Calculated properties

hybrid DFT (HSE06) gives P-doped Er3Si5(0001)/Si(111) interface (P on Si site) (1.3×10¹⁴ cm⁻²) (remark: a lone dopant may differ; an idealized interface; the same calculation in r2SCAN failed its lab check) an electron SBH of 0.18 eV and a SBH for holes of 0.97 eV. r2SCAN with HSE06 band edges gives Yb3Ge5 on AlGaN2(000-1) (remark: this method failed its lab check) a Schottky barrier height for electrons of 2.19 eV and a Schottky barrier height for holes of 2.00 eV. r2SCAN+rVV10 with HSE06 band edges gives a NiAl(110) contact to SrS2(100) (remark: this method failed a lab check: a barrier's change between two metals on one substrate) a Schottky barrier height for electrons of 2.05 eV and a Schottky barrier height for holes of 0.32 eV. r2SCAN+rVV10 with HSE06 band edges predicts that Fd-3m Bi2Ru2O7(111) on Fd-3m Ge(111) (remark: this method failed a lab check: a barrier's change between two metals on one substrate) has a Schottky barrier height for electrons of 0.78 eV and a Schottky barrier height for holes of -0.10 eV. r2SCAN+rVV10 with HSE06 band edges gives P21/m HfTe3(001) on F-43m GaAs(110) (remark: this method failed a lab check: a barrier's change between two metals on one substrate) a Schottky barrier height for electrons of 1.29 eV and a Schottky barrier height for holes of 0.0110 eV. r2SCAN+rVV10 with HSE06 band edges gives Cd(0001) on GeO2(0001) (quartz structure) a Schottky barrier height for electrons of 0.184 eV. r2SCAN with hybrid band edges predicts that the Si/amorphous Be0.5Si0.5O1.29N0.14 interface (remark: a learned potential made the glass; this method failed its lab check) has a conduction band discontinuity ΔEc (positive if higher in Be0.5Si0.5O1.29N0.14) of 2.54 eV and a valence band discontinuity ΔEv (positive if higher in Si) of 4.624 eV. r2SCAN+rVV10 with HSE06 band edges gives a ZrRh3(111) contact to SrSb2O6(11-20) (remark: this method failed a lab check: a barrier's change between two metals on one substrate) a Schottky barrier height for electrons of 0.732 eV and a Schottky barrier height for holes of 4.12 eV. r2SCAN with HSE06 band edges gives ScGa2 on AlP(001) (remark: this method failed its lab check) a Schottky barrier height for electrons of 0.33 eV and a Schottky barrier height for holes of 1.93 eV. r2SCAN+rVV10 with HSE06 band edges predicts that Pb(111) on top of rock salt-type MgO(110) has a Schottky barrier height for electrons of 2.99 eV. r2SCAN with HSE06 band edges predicts that a Sc contact on InGaAs2(110) (remark: this method failed a lab check: a barrier's change between two contacts on one III–V crystal; this method failed a lab check: a barrier's change between two nitrides or other such compounds on Si or Ge) has a Schottky barrier height for electrons of -0.28 eV and a Schottky barrier height for holes of 0.80 eV. In experiments on Pt on HfO2, the Schottky barrier for electrons is 3.3 eV (film, from band gap minus valence band offset, XPS) and the Schottky barrier for holes is 2.8 eV (film, 298 K, insulator valence band top to Pt Fermi level, XPS valence band spectra). r2SCAN+rVV10 with HSE06 band edges predicts that a Pt(100) contact to t-HfO2(001), fit 2 (remark: this method failed a lab check: a barrier's change between two metals on one substrate) has a Schottky barrier height for electrons of 2.59 eV and a Schottky barrier height for holes of 3.71 eV.